First-principles data

orthorhombic TlMgIn2Br5 (Cmc21, no. 36) by r²SCAN+rVV10 → mean Bader charge (Tl) 0.63 e, mean Bader charge (Mg) 1.71 e, mean Bader charge (In) 0.71 e, mean Bader charge (Br) -0.75 e
SrMg12 (I4/mmm) by DFT (r2SCAN) → mean Bader charge (Sr) 1.27 e